Simulation summary

We ran DFT (PBEsol) on tetragonal Ca2RuN2 (I4/mmm) and found that its unit cell volume (Z = 2) is 153.9 Å³ and its volume per atom is 15.39 Å³.
We ran r2SCAN+rVV10 on tetragonal Co8Ru (I4/mmm) and found that its volume of the conventional unit cell (18 atoms) is 201.6 Å³ and its volume per atom is 11.20 Å³.